rhombohedral Ga3In4P3As4 in R3m by DFT (PBEsol) -> unit-cell volume (hexagonal axes, Z = 3) 1034 Å³
NaLiAs2S4 in P1 by DFT (r2SCAN) -> unit-cell volume 175.0 Å³, number of atoms in the cell 8
monoclinic SnCu8Ba15O24 in C2 by r²SCAN+U -> unit-cell volume 1629 Å³, number of formula units Z 2
Fr2MnH5 in I4mm by DFT (r2SCAN) -> unit-cell volume 385.8 Å³, number of formula units Z 2
rocksalt barium telluride in Fm-3m by MACE-MPA-0 (machine-learned potential) -> unit-cell volume (8 atoms) 355.3 Å³
Al2ZnSnO6 in P-6m2 by MACE-MPA-0 (machine-learned potential) -> unit-cell volume (10 atoms) 116.5 Å³, volume per atom 11.65 Å³
Hf8Ti16O47Te in Cm by DFT (r2SCAN) -> unit-cell volume 1672 Å³, number of atoms in the cell 144, volume per atom 11.61 Å³
YAlV2O8 in I-4 by DFT (PBEsol) -> unit-cell volume 249.6 Å³, number of formula units Z 2, volume per atom 10.40 Å³
FeHgSn2 in P-3m1 by DFT (r2SCAN) -> unit-cell volume (Z = 1) 91.32 Å³, volume per atom 22.83 Å³
tetragonal Cu2YbBaSe2F2 in P4mm by SevenNet-l3i5 (machine-learned potential) -> unit-cell volume 149.1 Å³, number of atoms in the cell 8
rhombohedral PbSi6CGe6 in R3m by DFT (PBEsol) -> unit-cell volume (hexagonal axes, Z = 3) 875.6 Å³
tetragonal Hg2BeMgS4 in I-42m by DFT (PBEsol) -> unit-cell volume 340.3 Å³, number of formula units Z 2, volume per atom 21.27 Å³
orthorhombic MnNa2S2 in Ibam by DFT (r2SCAN) (remark: not the ground state) -> unit-cell volume 439.2 Å³, number of atoms in the cell 20
trigonal Al3CuAg in P-3m1 by DFT (PBEsol) -> unit-cell volume (Z = 2) 160.3 Å³, volume per atom 16.03 Å³
tetragonal Al3InNi4 in P4/mmm by DFT (PBEsol) -> unit-cell volume 100.2 Å³, number of atoms in the cell 8
diamond-cubic Ge in Fd-3m by Tersoff (force field) -> unit-cell volume 181.0 Å³, number of atoms in the cell 8
tetragonal NbHfSr2Se6 in P4/mmm by DFT (r2SCAN) -> unit-cell volume (Z = 1) 270.4 Å³, volume per atom 27.04 Å³
tetragonal FeRh4La2Sb3 in P-4m2 by DFT (r2SCAN) -> unit-cell volume (10 atoms) 208.0 Å³, volume per atom 20.80 Å³
hexagonal NbTaN2 in P-6 by DFT (r2SCAN) -> unit-cell volume (12 atoms) 137.2 Å³
monoclinic C12H15NO6 in P21 by r²SCAN+rVV10 -> unit-cell volume (68 atoms) 607.2 Å³, volume per atom 8.930 Å³
TlTaF6 in Ia-3 by DFT (r2SCAN) -> unit-cell volume 1154 Å³, number of atoms in the cell 64, volume per atom 18.03 Å³
monoclinic YSbSe4 in Cc by r²SCAN+rVV10 -> unit-cell volume 648.0 Å³, number of formula units Z 4
ilmenite nickel titanate in R-3 by rev-vdW-DF2 -> unit-cell volume (hexagonal axes, 30 atoms) 300.6 Å³
V3WSi2 in Fmm2 by DFT (r2SCAN) -> unit-cell volume 322.9 Å³, number of atoms in the cell 24
tetragonal Be19Rh40Si21 in I4/m by DFT (r2SCAN) -> unit-cell volume (160 atoms) 1856 Å³
trigonal Sn2Pb3MgSe6 in P3m1 by SevenNet-l3i5 (machine-learned potential) -> unit-cell volume (12 atoms) 333.5 Å³
CsCl-type AuMg by DFT (r2SCAN) -> unit-cell volume (Z = 1) 35.23 Å³
orthorhombic Cd2Mg2CsAs3 in Pmmm by hybrid DFT (HSE06) -> unit-cell volume (Z = 1) 221.2 Å³, volume per atom 27.65 Å³
fluorite-type cobalt disilicide by PW91 -> unit-cell volume 156.3 Å³, number of formula units Z 4, volume per atom 13.03 Å³
MgAl2HfO6 in P4/mmm by DFT (PBE) -> unit-cell volume (10 atoms) 97.24 Å³
MgYAu2Cd2 in P-3m1 by r²SCAN+rVV10 -> unit-cell volume 124.9 Å³, number of atoms in the cell 6
Cd2Zn3S2Te3 in R3m by DFT (r2SCAN) -> unit-cell volume (hexagonal axes, 30 atoms) 818.0 Å³, volume per atom 27.27 Å³